We ran r2SCAN with HSE06's opening on amorphous SiO2/largely crystalline HfO2 with a mixed oxide layer of 75% Ta and 25% Cs (remark: a learned potential made the glass) and found that its computed slab energy gap (Ec − Ev) is 4.502 eV.